[r²SCAN+U] Y2MnCrO6 (yttrium manganese chromium oxide) in P21/c (remark: elastically unstable): elastic constant (C11) = 298 GPa, elastic constant (C12) = 154 GPa, elastic constant (C13) = 124 GPa, elastic constant (C22) = 311 GPa, elastic constant (C23) = 122 GPa, elastic constant (C33) = 343 GPa
[r²SCAN] Zr2TiAg intermetallic in P4/mmm: mean Bader charge (Zr) = 0.30 e, mean Bader charge (Ti) = 0.42 e, mean Bader charge (Ag) = -1.02 e